Simulation summary

largely disordered Zr3Cr on top of amorphous Al2O3, with 7 O/nm² at the interface by r²SCAN with HSE06 band edges (remark: a learned potential made the glass; doubtful) → p-type Schottky barrier height 5.208 eV
Sb3Ag on top of amorphous ZrO2 by r²SCAN with HSE06 band edges (remark: a learned potential made the glass; doubtful) → p-type Schottky barrier height 3.219 eV
Zr3Co on top of amorphous HfO2 by r²SCAN with HSE06 band edges (remark: a learned potential made the glass; doubtful) → p-type Schottky barrier height 4.361 eV
rhombohedral Bi2Se3(0001) with a tetragonal Ti5Te4(110) overlayer by r²SCAN+rVV10 with HSE06 band edges (remark: this method failed a lab check: a barrier's change between two metals on one substrate) → p-type Schottky barrier height 1.26 eV
crystalline Ag3Ni on top of amorphous HfO2 by r²SCAN with HSE06 band edges (remark: a learned potential made the glass; doubtful) → p-type Schottky barrier height 3.595 eV
orthorhombic SrSnO3(010) with a cubic TmTl(100) overlayer by r²SCAN+rVV10 with HSE06 band edges (remark: this method failed a lab check: a barrier's change between two metals on one substrate; 4f levels left out) → p-type Schottky barrier height 3.73 eV
crystalline Pt3Ta on top of amorphous HfSiO4, with 4.5 O/nm² at the interface by r²SCAN with HSE06 band edges (remark: a learned potential made the glass; doubtful) → p-type Schottky barrier height 3.114 eV
crystalline HfMo on amorphous HfO2 with 4.5 O/nm² between them by r²SCAN with HSE06 band edges (remark: a learned potential made the glass; doubtful) → p-type Schottky barrier height 4.27 eV
largely disordered Ti3Ni on top of amorphous ZrO2 by r²SCAN with HSE06 band edges (remark: a learned potential made the glass; doubtful) → p-type Schottky barrier height 4.263 eV
crystalline Ta3Tl on top of amorphous Al2O3 by r²SCAN with HSE06 band edges (remark: a learned potential made the glass; doubtful) → p-type Schottky barrier height 4.25 eV
largely disordered Au3Zr on top of amorphous ZrO2, with 2 O/nm² at the interface by r²SCAN with HSE06 band edges (remark: a learned potential made the glass; doubtful) → p-type Schottky barrier height 3.763 eV
GaN channel with an amorphous ScSmO3 dielectric by r²SCAN with hybrid band edges (remark: a learned potential made the glass; 4f levels left out) → valence band discontinuity (barrier for holes) 0.936 eV
Ru3In on top of amorphous Al2O3 by r²SCAN with HSE06 band edges (remark: a learned potential made the glass; doubtful) → p-type Schottky barrier height 4.159 eV
PdW on top of amorphous ZrO2 by r²SCAN with HSE06 band edges (remark: a learned potential made the glass; doubtful) → p-type Schottky barrier height 3.645 eV
NbSi on amorphous HfSiO4 by r²SCAN with HSE06 band edges (remark: a learned potential made the glass; doubtful) → p-type Schottky barrier height 4.54 eV
ErH2 on ZnO(10-10) by r²SCAN with HSE06 band edges (remark: this method failed its lab check; 4f levels left out) → p-type Schottky barrier height 2.55 eV
crystalline Pt3Nb on amorphous ZrO2 with 4.5 O/nm² between them by r²SCAN with HSE06 band edges (remark: a learned potential made the glass; doubtful) → p-type Schottky barrier height 2.751 eV
crystalline Ti on amorphous HfO2 by r²SCAN with HSE06 band edges (remark: a learned potential made the glass; doubtful) → p-type Schottky barrier height 4.371 eV
Ga3Co on amorphous ZrO2 by r²SCAN with HSE06 band edges (remark: a learned potential made the glass; doubtful) → p-type Schottky barrier height 3.938 eV
crystalline Mo3Nb on top of amorphous Al2O3, with 2 O/nm² at the interface by r²SCAN with HSE06 band edges (remark: a learned potential made the glass; doubtful) → p-type Schottky barrier height 4.164 eV
Mg3Ir on amorphous ZrO2 by r²SCAN with HSE06 band edges (remark: a learned potential made the glass; doubtful) → p-type Schottky barrier height 4.352 eV
crystalline Mo3WC4 on top of amorphous ZrO2, with 2 O/nm² at the interface by r²SCAN with HSE06 band edges (remark: a learned potential made the glass; doubtful) → p-type Schottky barrier height 3.29 eV
Hf3Pt on top of amorphous Al2O3 by r²SCAN with HSE06 band edges (remark: a learned potential made the glass; doubtful) → p-type Schottky barrier height 4.57 eV
crystalline Pt3W on top of amorphous Al2O3 by r²SCAN with HSE06 band edges (remark: a learned potential made the glass; doubtful) → p-type Schottky barrier height 3.294 eV